DFT results

AlAs$_{6}$In$_{6}$P (R3m, no. 160), -3% biaxial strain in (0001), no Poisson relaxation by PBEsol → E(ε) − E(0) 23.36 meV/atom, ⟨σ$_{∥}$⟩ (tension positive) -4.902 GPa
LiAlS$_{2}$ (lithium aluminum disulfide) (Pna2$_{1}$, no. 33) by r2SCAN → electronic band gap at the r2SCAN level without SOC 4.77 eV
Mo$_{7}$Nb (P4/mmm, no. 123), external pressure of 10 GPa by WC → DOS within ~0.2 eV of E$_{F}$ 0.538 states/eV per atom
NaCl-type gadolinium monotelluride by r2SCAN+rVV10 (remark: metallic, and in good metals electrons carry most of the heat) → carrier thermal conductivity LσT at 300 K calculated with PBEsol 24 W/(m K), Pugh's ratio B/G 2.59, speed of longitudinal sound waves 3.52 km/s, transverse speed of sound 1.78 km/s, v$_{m}$ 1.99 km/s, θ$_{D}$ 192 K, amorphous limit of the lattice thermal conductivity 0.41 W/(m K)
MgVZn6 (P4/mmm) by r2SCAN + spin-orbit coupling → orbital contribution to the V magnetic moment with spins oriented along the c axis -0.031 μB, orbital magnetic moment of vanadium with spins along the a axis -0.033 μB
SnGe2Si (I-42d) by r2SCAN → volume 25 Å³ per atom
AlSbSe$_{3}$ (C2/m, no. 12), with the lattice vectors of AlAsSe$_{3}$ by MACE-MPA-0+D3(BJ) (machine-learned potential) → frequency of the lowest Γ-point optical mode (negative values denote imaginary frequencies) 37.36 cm⁻¹
Ti5PtSb2 (I4/mcm) by r2SCAN → magnetic moment on the platinum atom 0.08 μB